Within r2SCAN, a Si substitutional on In (site 1 of 2) in InSb-IV (Cmcm, #63) (1 in 12) is found to have a mean density of states in a window of roughly ±0.4 eV centred on EF of 0.399 states/eV per atom.
Cu₄Rh (I4/m, #87) was studied in LDA+SOC (remark: doubtful: the average over energy may be far from the value at the Fermi level itself, and can even change the other way), where its mean density of states in a window of roughly ±0.4 eV centred on EF equals 0.637 states/eV per atom.
A neutral As vacancy in Yb4As3 (I-43d) (28-atom cell) was studied in MS2, where its mean density of states in a window of roughly ±0.4 eV centred on EF equals 0.355 states/eV per atom.
TaZrC₂ (R3̄m, #166) (2 + 2 superlattice) was studied in rMS-RPBEl, where its mean density of states in a window of roughly ±0.4 eV centred on EF equals 0.255 states/eV per atom.
Au3Ag4Cu2In3 (P3m1) was studied in r2SCAN, where its mean density of states in a window of roughly ±0.4 eV centred on EF equals 0.260 states/eV per atom.
A Ta substitutional on Nb in Mn₃Nb₂Ge (R3̄m, #166) (25% Ta) was studied in PBEsol, where its mean density of states in a window of roughly ±0.4 eV centred on EF equals 1.035 states/eV per atom, its spin polarization P close to the Fermi level equals 43.69 %, its total spin magnetic moment of the cell equals 5.623 μB and its largest atomic spin magnetic moment equals 1.075 μB.
Sc₂YN₃ (P3̄m1, #164) was studied in TPSS, where its mean density of states in a window of roughly ±0.4 eV centred on EF equals 0.037 states/eV per atom.
An Au substitutional on Rh (13-fold site) in Rh₃Sc₂Y (P4/mmm, #123) (1 in 12) was studied in r2SCAN+D3(BJ), where its mean density of states in a window of roughly ±0.4 eV centred on EF equals 0.446 states/eV per atom.